## TlCoF₆ (R3̄)
PBEsol+U results
remark: another spin order may be lower
net magnetic moment: 4.0 μB per formula unit

## V₂O₂IBr₃ (P1)
HSE06 results
remark: another spin order may be lower
net magnetic moment: 2.0 μB per formula unit

## Mn₁₂Ge₄N₃ (P4/m)
r2SCAN results
remark: the magnetic order is undecided
net magnetic moment: 0.00 μB per formula unit

## YVO₄ (I4₁/amd)
r²SCAN+U results
net magnetic moment: 0.00 μB per formula unit

## Ca₂Ni₂₁B₆ (Fm3̄m)
r2SCAN results
net magnetic moment: 0.00 μB per formula unit

## rutile (TiO₂)
r²SCAN+U results
net magnetic moment: 0.00 μB per formula unit

## cubic K2SiF6 (Fm-3m)
PBE0 results
net magnetic moment: 0.00 μB per formula unit

## K₂SnCl₄ (Cc)
r2SCAN results
net magnetic moment: 0.00 μB per formula unit

## GdSbO₄ (P2/c)
optB86b-vdW+U results
remark: another spin order may be lower
net magnetic moment: 7.00 μB per formula unit

## SmNbO₄ (P2/c)
r2SCAN results
remark: 4f moments left out
net magnetic moment: 0.00 μB per formula unit

## BaCu(PO₄)F (P2₁2₁2₁)
r²SCAN+U results
remark: the magnetic order is undecided
net magnetic moment: 1.00 μB per formula unit

## LiCaBi (P6₃mc)
r²SCAN+rVV10 results
net magnetic moment: 0.00 μB per formula unit